crystal  space group  method  remark  magnetic moment per formula unit [μB]
monoclinic Pt7Sn3Se12  Pm  r2SCAN meta-GGA  -  0.00
Gd4P3Sb  Cmmm  HSE06 hybrid DFT  another spin order may be lower  28.01
hexagonal Fe3Al2Pb  P-6m2  AM05  another spin order may be lower  5.56
cubic MnNiRhGe  F-43m  r2SCAN meta-GGA  -  4.89
monoclinic Ta2NbMoTe8  Pm  vdW-DF3-opt2  -  0.00
triclinic Ag8C31N24S  P1  r2SCAN+D4  -  0.00
tetragonal Ca2Pd2O5  P42/m  r2SCAN meta-GGA  -  2.00
tetragonal Cs2RuBr5Cl  I4mm  HSE06 hybrid DFT  other calculations of this phase find no net moment  2.00
hexagonal Pt4Sn5  P63/mmc  BEEF-vdW  -  0.00
tetragonal BaMnAsBi  I4/mmm  PBE+U  -  0.00
rhombohedral Bi3Sb  R3m  r2SCAN meta-GGA  -  0.00
orthorhombic LaAuZnGe  Cmcm  r2SCAN meta-GGA  -  0.00